Computed values

Q: What does vdW-DF2 give for BaPtCdGa₂ in I4̄m2, tetragonal (remark: doubtful: it relaxed to a cell whose proportions differ from the given one's by over 8%)?
A: The conventional cell volume is 266.3 Å³ and the number of atoms in the cell is 10.

Task: estimate the vdW-DF2 result for Ni₃TeO₆ in R3, rhombohedral.
Answer: conventional cell volume (hexagonal axes) 341.1 Å³ and number of atoms in the cell 30

Q: What does LDA give for Sc₂ZnGeO₆ in R3̄, rhombohedral?
A: The conventional cell volume (hexagonal axes, 30 atoms) is 314.8 Å³.

Q: What does r²SCAN give for HfCuAl₂ in C2/m, monoclinic?
A: The conventional cell volume (8 atoms) is 126.7 Å³ and the volume per atom is 15.84 Å³.

Task: estimate the rev-vdW-DF2 result for TeS₂ in P6₃/mmc, hexagonal.
Answer: conventional cell volume 147.3 Å³ and number of atoms in the cell 6

Q: What does PBEsol give for Ni₅Cu₂ in Immm, orthorhombic?
A: The conventional cell volume is 148.6 Å³, the number of atoms in the cell is 14 and the volume per atom is 10.62 Å³.

Q: What does PET-OMAD-S (machine-learned potential) give for Ta₅P₆ in P6₃/mcm, hexagonal?
A: The conventional cell volume (Z = 2) is 355.2 Å³.

Task: estimate the PBEsol result for B19 VPt in Pmma, orthorhombic.
Answer: conventional cell volume 55.13 Å³, number of formula units Z 2 and volume per atom 13.78 Å³

Task: estimate the r2SCAN+rVV10 result for LiHgI in Cmcm, orthorhombic.
Answer: conventional cell volume 661.2 Å³, number of formula units Z 8 and volume per atom 27.55 Å³

Q: What does SevenNet-0 (machine-learned potential) give for Ge₂ScGa₃S₈ in C222, orthorhombic?
A: The conventional cell volume (Z = 2) is 570.0 Å³.

Q: What does r²SCAN give for MgCo₃Mn₆O₁₆ in P3m1, trigonal (remark: not the ground state)?
A: The conventional cell volume is 262.6 Å³ and the number of formula units Z is 1.

Q: What does MEAM (force field) give for MnFe₃Ni₁₂ in P4/mmm, tetragonal?
A: The conventional cell volume (Z = 1) is 179.9 Å³.

Task: estimate the HSE06 result for Mg₃Hg₂SeTe₄ in R3m, rhombohedral.
Answer: conventional cell volume (hexagonal axes, 30 atoms) 987.0 Å³

Q: What does r2SCAN+rVV10 give for La2C2Cl in C2/c?
A: The conventional cell volume (20 atoms) is 413.8 Å³.

Q: What does r2SCANh give for Hg4BeSe5 in I-4?
A: The conventional cell volume (20 atoms) is 523.6 Å³.

Task: estimate the r²SCAN result for Cr₂ZrVO₆ in R3, rhombohedral.
Answer: conventional cell volume (hexagonal axes) 319.5 Å³ and number of formula units Z 3